Simulation summary

* ThCr2Si2-type LaCo2Si2: PET-OMat-S (machine-learned potential) cell volume V (10 atoms) 161.3 Å³
* Rb7BaSbTe3 in Immm: r2SCAN+rVV10 unit-cell volume 2437 Å³, number of formula units Z 4
* rocksalt yttrium nitride: PET-OMat-S (machine-learned potential) unit cell volume (Z = 4) 117.9 Å³
* CsAgCl2 in Cmcm: PET-MAD-S 1.6 (machine-learned potential) volume of the conventional unit cell 479.8 Å³, number of atoms in the cell 16
* C8H14O6 in P2_1: r2SCAN+rVV10 unit cell volume 431.2 Å³, number of atoms in the cell 56
* Al2TeSe in R3m: optB88-vdW unit-cell volume (hexagonal axes) 343.2 Å³, number of atoms in the cell 12, volume per atom 28.60 Å³
* TaW3 in P4/mmm: r2SCAN+rVV10 volume of the conventional unit cell (4 atoms) 65.28 Å³
* Cs2Na2ZrSe4 in C222: SevenNet-0+D3(BJ) (machine-learned potential) volume of the conventional unit cell (18 atoms) 629.0 Å³
* KCaYF6 in P-6: WC cell volume V (9 atoms) 116.9 Å³
* La3Tl2Ga in P-3m1: PET-MAD-S 1.6 (machine-learned potential) volume of the conventional unit cell 178.8 Å³, number of atoms in the cell 6
* Ba2SbBr in P4/mmm: SOGGA conventional cell volume 156.8 Å³, number of formula units Z 1
* Ni12Pt2Si7 in P-6: r²SCAN unit cell volume 236.5 Å³, number of atoms in the cell 21
* aluminum telluride in Cc: r2SCAN+rVV10 conventional cell volume (20 atoms) 639.4 Å³
* Hf2ZrS6 in R-3: PBE+D3(BJ) volume of the unit cell (hexagonal axes) 583.2 Å³, number of atoms in the cell 27
* Hf3Ti3AuAl2 in Amm2: GGA-PBEsol conventional cell volume 331.9 Å³, number of formula units Z 2
* KSnAs in P63mc: SCAN unit cell volume 188.7 Å³, number of atoms in the cell 6
* SrMgAg2In2 in P-3m1: HISS+SOC unit cell volume (Z = 1) 151.3 Å³, volume per atom 25.22 Å³
* ordered Mg0.5Zn0.5Te in P3m1: r2SCAN+rVV10 unit cell volume 123.0 Å³, number of atoms in the cell 4
* CaMgS2 in Cmcm: LDA volume of the unit cell 337.1 Å³, number of atoms in the cell 16, volume per atom 21.07 Å³
* barium digermanide in P6_3/mmc: r²SCAN volume of the unit cell (6 atoms) 166.5 Å³
* Bi7AsSe4 in P3m1: GFN1-xTB (tight binding) unit-cell volume 327.4 Å³, number of atoms in the cell 12
* baddeleyite-type NbNO in P2_1/c: PET-OMat-S (machine-learned potential) unit cell volume (12 atoms) 133.4 Å³, volume per atom 11.12 Å³
* KHf20HTe8 in P1: r2SCAN+rVV10 cell volume V 733.8 Å³, number of formula units Z 1
* Ce2Ta2C3 in Cmmm: r²SCAN conventional cell volume (14 atoms) 206.1 Å³